Simulation summary

r2SCAN meta-GGA gives LuAlO3 in Imma, #74 a unit cell volume (Z = 4) of 198.4 Å³ and a volume per atom of 9.920 Å³.
PET-OMat-S (machine-learned potential) predicts that Pt2Ag in I4/mmm, #139 has a cell volume V (6 atoms) of 97.24 Å³.
HSE06 hybrid DFT gives CaSe3 in Cmcm, #63 a volume of the conventional unit cell of 439.0 Å³ and a number of formula units Z of 4.
r2SCAN meta-GGA predicts that Pd13Al2 in P-1, #2 has a cell volume (15 atoms) of 220.5 Å³ and a volume per atom of 14.70 Å³.
PET-OMAD-S (machine-learned potential) predicts that Sc2GaC2 in I4/mmm, #139 has a volume of the conventional unit cell of 134.1 Å³ and a number of formula units Z of 2.
r2SCAN meta-GGA gives calcium ferrite-type MgAl2O4 a cell volume V (Z = 4) of 239.4 Å³.
HSE06 hybrid DFT predicts that RbNa2AuO2 in Pnnm, #58 has a volume of the unit cell (Z = 2) of 230.0 Å³ and a volume per atom of 19.17 Å³.
LDA+U gives rhombohedral ZnIn2S4 in R3m, #160 a unit cell volume (hexagonal axes) of 453.9 Å³ and a number of formula units Z of 3.
DFT-LDA gives InB3N2As2 in Imm2 a cell volume V (16 atoms) of 237.1 Å³.
r2SCAN meta-GGA gives CaLaInSn in F-43m a conventional cell volume (Z = 4) of 475.7 Å³ and a volume per atom of 29.73 Å³.
DFT (PBEsol) gives In2CuO4 in P4/ncc, #130 (remark: not the ground state) a conventional cell volume of 336.9 Å³ and a number of atoms in the cell of 28.
r2SCAN+rVV10 predicts that BiCuMo2O8 in C2/m, #12 has a volume of the unit cell of 616.3 Å³ and a number of formula units Z of 4.
r2SCAN meta-GGA predicts that BiAs in Pnma has a unit-cell volume (8 atoms) of 232.6 Å³.
DFT (PBE) predicts that Pb3BrF5 in Pmn21, #31 has a cell volume V of 355.5 Å³ and a number of formula units Z of 2.
PBE+D3(BJ) predicts that BiSbTe3 in C2/m, #12 has a unit cell volume (20 atoms) of 651.3 Å³ and a volume per atom of 32.57 Å³.
r2SCAN+rVV10 gives AcIBr2 in Cmcm, #63 a cell volume (16 atoms) of 541.9 Å³.